First-principles data

According to r²SCAN+rVV10, orthorhombic RbCeNiSe₃ (rubidium cerium nickel selenide) (Cmcm) has an average Bader volume per Rb atom of 27.6 Å3, an average Bader volume per Ce atom of 19.4 Å3, an average Bader volume per Ni atom of 14.6 Å3 and an average Bader volume per Se atom of 34.8 Å3.
At the r2SCAN level, tetragonal BaAg₆P₂ (barium silver phosphide) (P4/mmm) shows a ρλ product along the least favorable axis of 26.8 ×10⁻¹⁶ Ω m².
At the r²SCAN + spin-orbit coupling level, electrons in CaYAgSe3 (P21/m) (remark: The undoped crystal's own electrons and holes change the coefficient by 10 μV/K or more up to 10¹⁸ per cm³ at 900 K, and the second set's often at heavier doping and lower temperature too. Those values hang on the gap, and on giving electrons and holes the same relaxation time. r2SCAN usually makes a gap too narrow. HSE06 gives these bands a gap of 1.52 eV) shows a Seebeck coefficient α for a doping density of 1e+18/cm³ at 600 K of -509 μV/K, a Seebeck coefficient α for a doping density of 1e+19/cm³ at 600 K of -313 μV/K and a Seebeck coefficient α for a doping density of 1e+20/cm³ at 600 K of -136 μV/K.
According to DD-RSH-CAM, a Ni substitutional on Cu (Ni_Cu) in tetragonal CuBO₂ (I4̄2d) has a (+/0) CTL above the VBM of 3.25 eV and a (+/0) CTL below the CBM of 1.51 eV.